Calculated properties

SrFeSn3 (space group Fmm2, No. 42); SevenNet-0 (machine-learned potential); unit cell volume (Z = 4): 511.7 Å³